Crystal	Space group	Functional	Result
C10H7BF2N2O2	P-1, no. 2	r2SCAN+rVV10	electron DOS effective mass 6.5 m₀; electron effective density of states (Nc) at 300 K 4.1e+20 cm⁻³; energy difference between the first and second conduction bands 0.23 eV; effective mass of holes 5.3 m₀; hole DOS effective mass 7.9 m₀; NV (300 K) 5.5e+20 cm⁻³
PaBr3Cl	Cmcm, no. 63	r2SCAN+rVV10	electron DOS effective mass 13 m₀; electron effective density of states (Nc) at 300 K 1.2e+21 cm⁻³; energy separation to the next conduction band of the same spin 0.10 eV; hole DOS effective mass 31 m₀; NV (300 K) 4.4e+21 cm⁻³; ΔE to next VB (same spin) 1.97 eV
Sr2ScRuO6	Fm-3m	DFT-r2SCAN	electron DOS effective mass 1.6 m₀; electron effective density of states (Nc) at 300 K 5.3e+19 cm⁻³; energy separation to the next conduction band of the same spin 0.68 eV; effective mass of holes 1.9 m₀; hole DOS effective mass 3.2 m₀; NV (300 K) 1.4e+20 cm⁻³
TlMnZrF7	Cmcm, no. 63	r2SCAN+U	electron DOS effective mass 2.2 m₀; electron effective density of states (Nc) at 300 K 8e+19 cm⁻³; energy separation to the next conduction band of the same spin 0.06 eV; hole DOS effective mass 30 m₀; NV (300 K) 4.1e+21 cm⁻³; ΔE to next VB (same spin) 0.00 eV
Cs2CeBr2Cl4	I4/mmm, no. 139	r2SCAN+rVV10	electron DOS effective mass 39 m₀; electron effective density of states (Nc) at 300 K 6e+21 cm⁻³; energy difference between the first and second conduction bands 0.20 eV; effective mass of holes 2.0 m₀; hole DOS effective mass 4.8 m₀; NV (300 K) 2.7e+20 cm⁻³
K4Au3I	R-3m, no. 166	DFT-r2SCAN	electron DOS effective mass 1.1 m₀; electron effective density of states (Nc) at 300 K 3e+19 cm⁻³; energy difference between the first and second conduction bands 0.90 eV; effective mass of holes 0.37 m₀; hole DOS effective mass 0.35 m₀; NV (300 K) 5.3e+18 cm⁻³
Hf2ON2	C2/m, no. 12	DFT-r2SCAN	electron DOS effective mass 2.4 m₀; electron effective density of states (Nc) at 300 K 9.1e+19 cm⁻³; energy difference between the first and second conduction bands 0.60 eV; effective mass of holes 1.1 m₀; hole DOS effective mass 1.8 m₀; NV (300 K) 5.9e+19 cm⁻³
RbNaCdTe2	I-4m2, no. 119	r2SCAN+rVV10	electron DOS effective mass 0.19 m₀; electron effective density of states (Nc) at 300 K 2.1e+18 cm⁻³; energy difference between the first and second conduction bands 1.44 eV; effective mass of holes 0.64 m₀; hole DOS effective mass 2.3 m₀; NV (300 K) 8.7e+19 cm⁻³
Cs4(SH)2Se	I4/mmm, no. 139	r2SCAN+rVV10	electron DOS effective mass 0.50 m₀; electron effective density of states (Nc) at 300 K 8.8e+18 cm⁻³; energy difference between the first and second conduction bands 0.90 eV; effective mass of holes 7.2 m₀; hole DOS effective mass 9.7 m₀; NV (300 K) 7.5e+20 cm⁻³
Li4Al3Ge3O12Br sodalite	-	DFT-r2SCAN	electron DOS effective mass 0.49 m₀; electron effective density of states (Nc) at 300 K 8.6e+18 cm⁻³; energy difference between the first and second conduction bands 1.59 eV; effective mass of holes 35 m₀; hole DOS effective mass 36 m₀; NV (300 K) 5.5e+21 cm⁻³
MnGaIO6	P-31c, no. 163	DFT-r2SCAN	electron DOS effective mass 0.43 m₀; electron effective density of states (Nc) at 300 K 7.2e+18 cm⁻³; energy separation to the next conduction band of the same spin 0.91 eV; effective mass of holes 20 m₀; hole DOS effective mass 24 m₀; NV (300 K) 2.9e+21 cm⁻³
Rb2FeNpO6	Fm-3m, no. 225	r2SCAN+U	electron DOS effective mass 37 m₀; electron effective density of states (Nc) at 300 K 5.6e+21 cm⁻³; energy separation to the next conduction band of the same spin 0.09 eV; effective mass of holes 2.1 m₀; hole DOS effective mass 7.4 m₀; NV (300 K) 5e+20 cm⁻³